ZrTi2Se6 (C2/m) by r2SCAN+rVV10 -> Ti–Se nearest-neighbor distance 2.53 Å, Zr–Se nearest-neighbor distance 2.66 Å